{"formula": "B6 Ni20 Sn3", "sg": "Fm-3m", "xc": "r²SCAN", "unit cell volume (116 atoms) [Å³]": 1184, "volume per atom [Å³]": 10.21}
{"formula": "Ba3 Mg1 O1", "sg": "Pm-3m", "xc": "r2SCAN+rVV10", "cell volume (Z = 1) [Å³]": 172.7, "volume per atom [Å³]": 34.54}
{"formula": "Hf1 Nb1 O6 Sr2", "sg": "P2_1/c", "xc": "SevenNet-0 (machine-learned potential)", "volume of the conventional unit cell (20 atoms) [Å³]": 274.5}
{"formula": "Cs2HgCl", "sg": "Cmcm", "xc": "BEEF-vdW", "volume of the unit cell (16 atoms) [Å³]": 833.6, "volume per atom [Å³]": 52.10}